DFT results

CHGNet 0.3.0 (machine-learned potential) gives SrCoPdO6 [P-31m] a highest Γ-point phonon frequency of the simulation cell of 597.5 1/cm and an energy relative to the P312 ordering of 13.60 meV atom⁻¹.
r²SCAN for the defects, against the other code's G0W0 band edges predicts that CaFe2O4-type strontium indium oxide has a p-type pinning energy E$_{pin}$(p) − E$_{VBM}$(G₀W₀) of 1.26 eV and an n-type dopability limit E$_C$ − E$_F$ (E$_C$ from one-shot GW) of -0.50 eV.
r²SCAN shifted to the HSE06 gap gives Al1 Ba1 I1 O6 [P312] a refractive index for 589 nm light polarised normal to the c axis of 1.79 and a refractive index n$_c$ at 589 nm of 1.77.
r2SCAN gives B2 C1 Rh2 Y1 [I4/mmm] a small-sphere absorption in water over the 400–700 nm range of 16 μm²/μm³ and a small-sphere absorption in water over the 700–1350 nm range of 6.6 μm²/μm³.
PBEsol predicts that Bi1 Gd4 N4 Sb1 [P4/mmm] (cell parameters taken from Gd$_4$BiSbO$_4$) has a mean nearest-neighbor separation of 2.479 Å and an average distance from the N site to its 4 nearest neighbors of 2.216 Å.
r²SCAN+SOC gives Cu2 Ga1 Ti1 [P4/mmm] a N(E) within ~0.2 eV of E$_F$ of 0.932 states/eV per atom, a ⟨v$_F$⟩ of 3.369 10⁵ m/s and a ΔE relative to Fm$\bar{3}$m of 104.1 meV atom⁻¹.
r²SCAN+rVV10 gives Ag2 Mg1 S4 Si1 [I$\bar{4}$2m] an atomic volume of 21.4 Å3/atom.
r2SCAN predicts that B4 O12 Sc3 Y1 [R32] has a clamped-ion dielectric permittivity ε(∞) of 3.44, a lattice contribution to the static dielectric constant of 8.92, a refractive index (RI) of 1.85, a Δn of 0.080, a reflectance in the transparent region below the gap of 0.090 and an electronic contribution to the polarizability of 23.1 Å³ per formula unit.